Calculated properties

According to r²SCAN, triclinic Li3BP2O8 (P-1) (at 600 K) has a κL along a in a single 100 nm grain of 2.0 W m⁻¹ K⁻¹, an intragrain lattice thermal conductivity along b for a grain size of 100 nm of 2.0 W m⁻¹ K⁻¹ and a c-axis lattice thermal conductivity of a single 100 nm grain of 2.1 W m⁻¹ K⁻¹.

At the r²SCAN level, CoRh12Ir3 (P4/mmm) shows a magnetic moment per atom of 0.00 μ_B/atom.